DFT results

According to PET-MAD-S 1.6 (machine-learned potential), MoTaC2 in P4/mmm, #123 has a unit cell volume of 42.94 Å³ and a number of atoms in the cell of 4.
At the r2SCAN+rVV10 level, CuBa4N3 in P2/m, #10 shows a unit cell volume of 1274 Å³ and a number of formula units Z of 6.
At the LDA level, ScTeCl in Pmmn, #59 shows a unit cell volume of 159.2 Å³, a number of formula units Z of 2 and a volume per atom of 26.53 Å³.
At the SOGGA level, MnTi3Ta2 in R-3m, #166 shows a unit cell volume (hexagonal axes) of 278.1 Å³ and a number of formula units Z of 3.
According to HSE, La11In20SbO48 in F222 has a unit cell volume of 4736 Å³ and a number of atoms in the cell of 320.
According to PBEsol+D3(BJ), hexagonal La2O3 in P-3m1 has a unit cell volume (Z = 1) of 77.69 Å³ and a volume per atom of 15.54 Å³.
According to r2SCAN+rVV10, Y2MgH8 in I4/mmm has a unit cell volume of 189.4 Å³ and a number of atoms in the cell of 22.
At the PET-OMat-S (machine-learned potential) level, LaInAs in I41md shows a unit cell volume of 342.1 Å³ and a number of atoms in the cell of 12.
At the PET-MAD-S 1.6 (machine-learned potential) level, GaBN2 in P3m1, #156 shows a unit cell volume of 34.36 Å³ and a number of atoms in the cell of 4.
At the SevenNet-0 (machine-learned potential) level, Ag2MgBaAs2O8 in P-3, #147 shows a unit cell volume (Z = 1) of 200.5 Å³.
According to r²SCAN, HfZrO4 in P-4m2 has a unit cell volume (6 atoms) of 66.61 Å³.
At the r²SCAN level, Ca6Mg2N in Fm-3m shows a unit cell volume (Z = 4) of 1098 Å³.
At the GGA-PBEsol level, ThPb in I41/amd shows a unit cell volume of 235.1 Å³ and a number of atoms in the cell of 8.
According to SCAN+rVV10, ZrTe2 in R-3m has a unit cell volume (hexagonal axes) of 289.0 Å³ and a number of atoms in the cell of 9.
At the MACE-MPA-0 (machine-learned potential) level, stannite SnZnCu2Se4 shows a unit cell volume (16 atoms) of 382.8 Å³ and a volume per atom of 23.92 Å³.
According to LDA, Ni5Co in P-6m2, #187 has a unit cell volume of 60.41 Å³ and a number of atoms in the cell of 6.
According to r2SCAN+SOC, RaRbF6 in P-3, #147 has a unit cell volume (24 atoms) of 404.5 Å³ and a volume per atom of 16.85 Å³.
According to r2SCAN+rVV10, PbCd3O6H4F2 in P2/m, #10 has a unit cell volume (Z = 1) of 177.4 Å³.
At the r2SCAN+rVV10 level, C12H15N5O8 in P-1, #2 shows a unit cell volume (Z = 2) of 698.4 Å³.
According to HSE06+D3, rhombohedral DyOF has a unit cell volume (hexagonal axes) of 229.5 Å³ and a number of atoms in the cell of 18.
According to MACE-MPA-0 (machine-learned potential), GaAl4P4As in I-4 has a unit cell volume of 424.2 Å³ and a number of atoms in the cell of 20.
According to r²SCAN, Ga2InKRb in I4/mmm, #139 has a unit cell volume (20 atoms) of 628.0 Å³ and a volume per atom of 31.40 Å³.
At the PET-OMat-S+D3(BJ) (machine-learned potential) level, CdZnSe2 in P3m1 shows a unit cell volume of 204.9 Å³ and a number of formula units Z of 2.
At the GGA-PBEsol level, AlYO3 in R-3c, #167 shows a unit cell volume (hexagonal axes) of 301.4 Å³ and a number of formula units Z of 6.